AlB₂N₃ in Cm was studied in rev-vdW-DF2, where its unit cell volume (Z = 2) equals 107.7 Å³.
Y3Al2 in P42/mnm was studied in PBE, where its unit cell volume (20 atoms) equals 518.7 Å³.
InGaS₂ in R3m was studied in r2SCAN+rVV10, where its unit cell volume (hexagonal axes, 12 atoms) equals 286.3 Å³.
Rb₂BaHg₂F₄ in C2/m was studied in r2SCAN+rVV10, where its unit cell volume (36 atoms) equals 920.9 Å³.
Within rev-vdW-DF2, Ti₄PAsBi₂ in P2/m is found to have a unit cell volume of 159.8 Å³, a number of atoms in the cell of 8 and a volume per atom of 19.97 Å³.
Within r2SCAN, La₃Zn₂Al in P4/mmm is found to have a unit cell volume (Z = 1) of 161.2 Å³.
Within GFN1-xTB (tight binding), CuCl₂ in P4/mmm is found to have a unit cell volume of 70.51 Å³ and a number of formula units Z of 1.
Within r2SCAN, Ta₄Ni₄B₃ in P6̄m2 is found to have a unit cell volume (11 atoms) of 130.6 Å³ and a volume per atom of 11.87 Å³.
Within PBEsol, Nb7Mo in I4/mmm is found to have a unit cell volume (16 atoms) of 274.8 Å³ and a volume per atom of 17.18 Å³.
ZnInGaTe₄ in I4̄ was studied in HSE06, where its unit cell volume (Z = 2) equals 454.9 Å³ and its volume per atom equals 32.49 Å³.
Sb₃GaSe₄Te₂ in Cm was studied in PET-MAD-S 1.6+D3(BJ) (machine-learned potential), where its unit cell volume equals 546.3 Å³ and its number of atoms in the cell equals 20.
LuScGaN3 in I4mm was studied in PET-OMAD-S (machine-learned potential), where its unit cell volume equals 135.4 Å³ and its number of atoms in the cell equals 12.
Within r2SCAN, Cd3SbBr3 in Pm-3m is found to have a unit cell volume (7 atoms) of 199.5 Å³.
olivine FePO₄ was studied in r2SCAN+U, where its unit cell volume (24 atoms) equals 275.5 Å³.
Ti₆BP₂ in P6̄2m was studied in r2SCAN, where its unit cell volume equals 125.6 Å³ and its number of atoms in the cell equals 9.
C₃H₄O₂N₂ in C2/c was studied in r2SCAN+rVV10, where its unit cell volume (Z = 8) equals 741.8 Å³.
Within LDA, TiCo₂Ga in Fm3̄m is found to have a unit cell volume (Z = 4) of 184.4 Å³.
Sc₅Ge₂Te₂ in Cmce was studied in r2SCAN+rVV10, where its unit cell volume (Z = 4) equals 780.5 Å³.
GaSc₄N₅ in I4̄ was studied in optPBE-vdW, where its unit cell volume equals 282.8 Å³, its number of atoms in the cell equals 20 and its volume per atom equals 14.14 Å³.
Within r2SCAN, Ag2Ga3 in Fdd2 is found to have a unit cell volume of 720.0 Å³ and a number of formula units Z of 8.
Within PBEsol, Ba3Sc2Cr2As2O5 in I4/mmm is found to have a unit cell volume of 481.5 Å³, a number of atoms in the cell of 28 and a volume per atom of 17.20 Å³.
Within PBEsol, famatinite-type InGa₃P₄ in I4̄2m is found to have a unit cell volume of 340.8 Å³ and a number of formula units Z of 2.
Within HSE06, DyAgSe₂ in I4₁md is found to have a unit cell volume of 397.3 Å³ and a number of formula units Z of 4.
Within r2SCAN, Ti4Cr9 in R-3m is found to have a unit cell volume (hexagonal axes, Z = 3) of 516.0 Å³ and a volume per atom of 13.23 Å³.
ZnGe2 in Fm-3m was studied in PBEsol, where its unit cell volume (Z = 4) equals 226.2 Å³.
ZnCo₂O₄ in Fd3̄m was studied in PBE+U, where its unit cell volume equals 543.2 Å³ and its number of atoms in the cell equals 56.
Within r2SCAN, CdHg3Se2STe in Cm is found to have a unit cell volume (16 atoms) of 478.4 Å³.
SnGe₃SSe₃ in Pmm2 was studied in PBEsol, where its unit cell volume equals 178.6 Å³ and its number of atoms in the cell equals 8.
KLuO₂ in P6₃/mmc was studied in MACE-MPA-0 (machine-learned potential), where its unit cell volume equals 124.1 Å³, its number of atoms in the cell equals 8 and its volume per atom equals 15.52 Å³.
Ga₃InNAs₃ in Amm2 was studied in HSE06, where its unit cell volume equals 336.4 Å³ and its number of formula units Z equals 2.
Sr2SiSe4 in Pnma was studied in r2SCAN+rVV10, where its unit cell volume equals 877.2 Å³ and its number of formula units Z equals 4.
VFeSb in F4̄3m was studied in LDA, where its unit cell volume (12 atoms) equals 182.6 Å³ and its volume per atom equals 15.22 Å³.